Calculated properties

BiAu₃F₆ (Im-3m, No. 229) / r2SCAN / magnetic moment 0.00 μB per formula unit
LuIrGe (Pnma) / r2SCAN / net moment 0.00 μB/formula unit
CoPt (Pm-3m, No. 221) / WC (remark: another spin order may be lower) / magnetic moment 2.23 μB/formula unit
FeCo4Al (C2/m) / r2SCAN / magnetic moment per formula unit 9.7 μB
RbAlMo2O8 (P-3m1) / r²SCAN+rVV10 / total spin moment 0.00 μB/formula unit
TaVS₄ (P-6m2, No. 187) / PBE+D3(BJ) (remark: another spin order may be lower) / total magnetic moment 0.94 μB/formula unit
La₂Ti₂SiO₉ (C2/m, No. 12) / r2SCAN / net moment per formula unit 0.00 μB
akimotoite (magnesium metasilicate) / PBEsol / total spin moment 0.00 μB/formula unit
elpasolite K₂LiAlF₆ / r2SCAN / total spin moment 0.00 μB/formula unit
HgCdO₂ (P2₁/c, No. 14) / r²SCAN+rVV10 / total magnetic moment 0.00 μB/formula unit
PrCd₃P₃ (P6₃/mmc, No. 194) / HSE06 (remark: 4f moments left out) / total spin moment 0.00 μB/formula unit
TiP-type hafnium phosphide / r2SCAN / net magnetic moment 0.00 μB per formula unit
mixed-valence perovskite CsAuI₃ / r2SCAN / net magnetic moment 0.00 μB per formula unit
AgCoF₅ (C2/m, No. 12) / r²SCAN+U / total spin moment 0.00 μB/formula unit
URhSn5 (P4/mmm) / PBEsol+SOC (remark: another spin order may be lower) / net moment per formula unit 1.84 μB
Zr(TeO₃)₂ (P2₁/c, No. 14) / r²SCAN+rVV10 / total magnetic moment per formula unit 0.00 Bohr magnetons